Computed values

CuAu2InO6 (space group C2/c) / r2SCAN+rVV10 / electron effective mass m* 1.70 m_e
potassium thallium tin oxide (K3Tl3SnO8) (space group R-3m) / DFT-r2SCAN / electric field gradient V_zz at K -4.16 ×10²¹ V/m² / η of the EFG at K 0.36 / K quadrupolar coupling magnitude 6.06 MHz / K NQR frequency ν_NQR (highest line) 3.10 MHz / electric field gradient V_zz at Tl 17.5 ×10²¹ V/m² / η of the EFG at Tl 0.07
strontium tin fluoride (SrSnF4) (space group P4/nmm), (102) surface, outermost layer F, subsurface F and F, from the bulk band edges / r2SCAN+rVV10 / surface IP 6.48 eV
yttrium niobium boride (YNbB3) (space group P2_1/m) / DFT-r2SCAN / shear modulus 152 GPa / elastic modulus 357 GPa / ν 0.17 / calculated density 5.83 g/cm3 / inverse volume compressibility 181 GPa / elastic anisotropy index Aᵁ 0.31